* Cu₂CdSiS₄ (space group Pmn2₁), bands: hse06, direction: fastest, kelvin: 300, field: 100, length: 50, alpha: 1.29: ensemble Monte Carlo (on r²SCAN's valleys corrected by HSE06, with an input set by hand) (remark: with an input chosen by hand) mean electron velocity over the first 50 nm of travel (E = 100 kV/cm) 2.01 10⁷ cm/s, Monte Carlo electron mobility along the field 500 cm2/V·s
* La2MgGe2 (space group P4/mbm): DFT (r2SCAN) Ge–Ge nearest-neighbor distance 2.55 Å, nearest-neighbour bond length d(Mg–Ge) 3.04 Å, nearest-neighbour bond length d(La–Ge) 3.14 Å
* CaCoGa₄ (space group P2₁/m), Ni_Co center, 1 in 4: WC (remark: doubtful: it includes the strain energy of another functional's geometry) substitution energy E_sub -0.5 eV
* LaScRh (space group P4/nmm): DFT (r2SCAN) (remark: elastically unstable) stiffness coefficient c11 89.2 GPa, stiffness coefficient c12 58.2 GPa, stiffness coefficient c13 64.2 GPa, stiffness coefficient c33 117 GPa, stiffness coefficient c44 -10.0 GPa, stiffness coefficient c66 23.8 GPa
* HgVS₂ (space group Pmc2₁): hybrid DFT (HSE06) theoretical bandgap energy 0.0 eV
* Cu₃Al (space group I4/mmm), on the lattice of Co3Al: DFT (PBEsol) (remark: without LO-TO splitting) ω_max(Γ) 349 cm⁻¹
* TlNdS₂ (space group R-3m), S_Tl center, in the growth that favours it most: r²SCAN+rVV10 with HSE06 band edges defect formation energy of the 0 charge state for E_F at the valence band edge 1.82 eV, defect formation energy of the -1 charge state for E_F at the valence band edge 1.83 eV
* ZrPtAgIn (space group F-43m): DFT (r2SCAN) V/N 18 A^3/atom
* BiScS₃ (space group P2₁/m), Pb_Bi center: r²SCAN+rVV10 with HSE06 band edges (remark: further charges may be stable) ε(0/1-) − E_v 0.26 eV, E_c − ε(0/1-) 1.55 eV
* Fe₃GaN (space group R-3m): DFT (r2SCAN) imaginary part of the interband dielectric function at 0.5 eV 56, imaginary part of the interband dielectric function at 0.75 eV 48, imaginary part of the interband dielectric function at 1 eV 31, imaginary part of the interband dielectric function at 1.25 eV 25, imaginary part of the interband dielectric function at 1.5 eV 21, imaginary part of the interband dielectric function at 2 eV 17
* HgAlSF (space group P3m1): r²SCAN+D3(BJ) (remark: doubtful) directionally averaged hole effective mass (harmonic mean) 0.697 m_0
* Ba(XeF₂)₅(AsF₆)₂ (space group Fmmm): DFT (r2SCAN) energy spacing of the two uppermost valence bands 0.15 eV
* BaNiIrO₆ (space group P312): hybrid DFT (HSE06) maximum absolute local magnetic moment on Ir (atomic-sphere integration) 1.16 μ_B, maximum absolute local magnetic moment on O (atomic-sphere integration) 0.22 μ_B
* LaAg₂Zn₃ (space group P6/mmm): DFT (r2SCAN) stiffness coefficient c11 130 GPa, stiffness coefficient c12 59.9 GPa, stiffness coefficient c13 57.8 GPa, stiffness coefficient c33 152 GPa, stiffness coefficient c44 35.6 GPa
* Dy₃FeGaSe₇ (space group P6₃): DFT (r2SCAN) (remark: 4f levels left out) formation energy relative to the convex hull 37 meV atom⁻¹, mass density 6.91 g cm⁻³, net moment of the non-4f electrons 0.00 μB per formula unit
* ordered Sr₀.₇₅Ca₀.₂₅Te (space group Cmmm): r²SCAN and r²SCAN+rVV10 highest LO frequency of the IR-active modes 195 cm⁻¹